{"compound": "TiSnPtS6", "space_group": "P3m1", "method": "rev-vdW-DF2", "cell volume per atom [Å^3/atom]": 20}